DFT results

| compound | space group | case | method | result | expt. |
|---|---|---|---|---|---|
| Cu1 Pd1 Sn2 | #164 | - | PET-OMat-S (machine-learned potential) | wavenumber of the lowest-lying optical phonon at the Brillouin zone centre (negative if imaginary) 108.5 cm-1 | - |
| Ti₃N₄ (titanium(IV) nitride) | #12 | - | derived from r²SCAN and from the RPA on formation and cohesion (on PBEsol's orbitals) | shift in formation energy E_f on going from DFT to RPA 0.25 eV atom⁻¹ | - |
| Tl4CaO3 | R-3m | - | HSE06 | magnetization M 0.0 μ_B/atom | - |
| Br1 Cl1 Fe1 | #25 | - | r²SCAN+rVV10 | mean atomic volume 26 Å³/atom | - |
| rhombohedral sodium azide | - | - | PET-OMAD-S (machine-learned potential) | wavenumber of the lowest-lying optical phonon at the Brillouin zone centre (negative if imaginary) 118.8 cm-1 | - |
| Ni2Ge | P63/mmc | (11-20) surface, 6.0 Å film | GGA-PBEsol | density of states within about 0.2 eV of the Fermi energy 0.708 states/eV per atom | - |
| hexagonal titanium diboride | - | - | GGA-PBEsol | electron-phonon resistivity at 300 K 6 μΩ-cm | resistivity 7 μΩ cm |
| LiNiO₂ (lithium nickel oxide) | #59 | - | r²SCAN+U | calculated density 4.85 g/cc; energy above the convex hull of competing phases 8 meV/atom | LiNiO2 (layered, R-3m): density 4.8 g/cm³ (theoretical (crystallographic) density) |